Formula	Symmetry	Method	Remark	Result
La4Zn2O	Fd-3m	DFT-r2SCAN	-	net magnetic moment 0.00 μB per formula unit
cubic Sc$_{2}$V$_{2}$O$_{7}$ (scandium vanadium oxide)	Fd$\bar{3}$m	r2SCAN+U	-	net moment 2.00 μB/formula unit
tetragonal Y-Ir compound Y$_{7}$Ir$_{6}$	I4/mmm	DFT-r2SCAN	-	magnetic moment 0.00 μB per formula unit
trigonal K$_{3}$V$_{5}$O$_{14}$ (potassium pentavanadate)	P31m	DFT-r2SCAN	-	total magnetic moment per formula unit 0.00 μ_B
tetragonal Mn$_{2}$AlSi (manganese aluminum silicide)	I4/mmm	DFT-PBEsol	other calculations of this phase find no net moment	total magnetic moment 3.91 μB per formula unit
monoclinic Sc$_{5}$Cl$_{8}$ (pentascandium octachloride)	C2/m	DFT-r2SCAN	-	total magnetic moment 0.00 μB per formula unit
Sc3Ti4WN8	I4/mmm	DFT-r2SCAN	-	total spin moment 0.00 μB per formula unit
monoclinic Ga$_{3}$TiO$_{6}$ (gallium titanium oxide)	C2/m	r2SCAN+U+rVV10	-	total magnetic moment per formula unit 0.00 μ_B
tetragonal BaMn$_{2}$V$_{2}$O$_{8}$ (barium manganese vanadium oxide)	I4$_{1}$/acd	r2SCAN+U	-	magnetic moment per formula unit 0.00 μB
tetragonal TaBO$_{4}$ (tantalum borate)	I4$_{1}$/amd	DFT-HSE06	-	magnetic moment per formula unit 0.00 μB
monoclinic CoS$_{2}$O$_{7}$	C2	r2SCAN+U	the magnetic order is undecided	total spin moment per formula unit 3.0 μB
orthorhombic Fe-Co-Pt compound FeCo$_{4}$Pt$_{5}$	Pmmm	DFT-r2SCAN	-	magnetic moment per formula unit 13.41 μB
tetragonal BaLaO (barium lanthanum oxide)	P4/nmm	DFT-r2SCAN	the magnetic order is undecided	magnetic moment 0.68 μB/formula unit
MgAl2Se4	Pc	r2SCAN+rVV10	-	total magnetic moment per formula unit 0.00 μB
hexagonal Er-Pt-In compound ErPtIn	P$\bar{6}$2m	DFT-r2SCAN	4f moments left out	net moment 0.00 μB/formula unit
orthorhombic SrCr$_{2}$O$_{4}$ (strontium chromium oxide)	Pnma	r2SCAN+U	-	total magnetic moment 0.00 μB per formula unit
orthorhombic FeCl$_{2}$ (iron(II) chloride)	C222$_{1}$	DFT-PBE	-	total magnetic moment 0.00 μB per formula unit
monoclinic TlV$_{4}$O$_{8}$ (thallium vanadium oxide)	Cm	r2SCAN+U	-	total magnetic moment per formula unit 5.00 μB
monoclinic Hf$_{2}$AsTe$_{4}$Br	Pm	rev-vdW-DF2	-	magnetic moment per formula unit 0.00 μB
rhombohedral Y$_{2}$NBr$_{2}$	R$\bar{3}$m	rev-vdW-DF2	-	net magnetic moment 0.00 μB per formula unit
tetragonal Cr-Pt-In compound Cr$_{3}$Pt$_{12}$In	P4/mmm	DFT-r2SCAN	-	net moment 0.00 μB/formula unit
monoclinic Ta$_{2}$WVO$_{8}$ (tantalum tungsten vanadium oxide)	P2/m	DFT-PBEsol	another spin order may be lower	net moment per formula unit 1.78 μB
monoclinic CrMn$_{2}$Cl$_{6}$ (chromium manganese chloride)	C2/m	B1WC	other calculations of this phase find no net moment	total magnetic moment per formula unit 14.00 μB
trigonal Ti$_{2}$Nb$_{8}$Te$_{3}$Se$_{13}$	P3m1	DFT-r2SCAN	the magnetic order is undecided	total spin moment 0.00 μB/formula unit
La2CoSiO6	P4/mmm	WC	another spin order may be lower	total spin moment per formula unit 1.68 μB
monoclinic SrMg$_{2}$Ga$_{2}$N$_{4}$ (strontium magnesium gallium nitride)	Cm	DFT-r2SCAN	-	net moment per formula unit 0.00 μB
CoRuCu10	Pm	DFT-HSE06	doubtful; another spin order may be lower	net magnetic moment 2.99 μB/formula unit
MnIrSn	F-43m	RPBE	in its own antiferromagnetic order	magnetic moment 0.00 μB per formula unit
rhombohedral Ti$_{4}$Ag$_{4}$C$_{3}$ (titanium silver carbide)	R$\bar{3}$m	DFT-r2SCAN	-	magnetic moment per formula unit 0.00 μB
tetragonal Ba$_{2}$CuTe$_{4}$ (barium copper telluride)	P$\bar{4}$m2	DFT-r2SCAN	-	magnetic moment 0.00 μB per formula unit
monoclinic Nb$_{2}$SiO$_{5}$	C2/m	DFT-r2SCAN	-	total spin moment 0.00 μB per formula unit
rhombohedral GaSb$_{3}$Te$_{6}$	R3m	HSE06+D3	-	total spin moment per formula unit 0.00 μB